| crystal | symmetry | method | remark | result |
|---|---|---|---|---|
| FeMoTi2 | P4/mmm, no. 123 | DFT-r2SCAN | - | cell volume V (4 atoms) 58.84 Å³ |
| GeIKO6 | P312, no. 149 | MACE-MPA-0 (machine-learned potential) | - | unit cell volume 141.0 Å³; number of atoms in the cell 9 |
| GeAs | C2 | r2SCAN+rVV10 | - | volume of the unit cell 923.6 Å³; number of formula units Z 20; volume per atom 23.09 Å³ |
| Al2Ca3In4 | C2/m, no. 12 | DFT-r2SCAN | doubtful: this method may have relaxed the cell to another structure than the given one | unit cell volume (Z = 2) 467.2 Å³ |
| mackinawite (FeS) | P4/nmm, no. 129 | DFT (LDA) | - | unit-cell volume 60.63 Å³; number of atoms in the cell 4; volume per atom 15.16 Å³ |
| NbO4V | Cm, no. 8 | DFT-PBEsol | - | volume of the unit cell (24 atoms) 298.9 Å³ |
| Cu5Mg2 | I4/mmm, no. 139 | PET-MAD-S 1.6 (machine-learned potential) | - | cell volume V (Z = 2) 189.5 Å³ |
| HfSiO4 | Cmmm | MACE-MPA-0 (machine-learned potential) | - | volume of the conventional unit cell 122.3 Å³; number of formula units Z 2 |